ruthenium nitride (RuN₂) in Pnnm by PET-OMat-S (machine-learned potential) -> unit-cell volume 54.72 Å³, number of atoms in the cell 6